Computed values

[r2SCAN+U] Fe2Cr3O8 (iron chromium oxide) in P4332: unit cell volume = 560.6 Å³, number of formula units Z = 4, volume per atom = 10.78 Å³
[SevenNet-0+D3(BJ) (machine-learned potential)] tetragonal O3SrTi in I4/mcm: conventional cell volume (20 atoms) = 240.0 Å³
[PET-OMat-S (machine-learned potential)] ordered Mg0.5Cd0.5S in R3m: conventional cell volume (hexagonal axes, 12 atoms) = 295.2 Å³, volume per atom = 24.60 Å³
[EAM (force field)] Pt4Ag intermetallic in I4/m: cell volume V (Z = 2) = 150.4 Å³
[GGA-PBE] CrOsCu in P-3m1: unit-cell volume = 233.1 Å³, number of atoms in the cell = 18
[r2SCAN+rVV10] MoNi2 intermetallic in P6/mmm: volume of the unit cell (3 atoms) = 35.78 Å³
[GGA-PBEsol] CsCaSbBr6 in P312: unit cell volume = 371.1 Å³, number of atoms in the cell = 9
[GGA-PBE] As2In6PSb3 in P3m1: unit-cell volume (Z = 1) = 389.2 Å³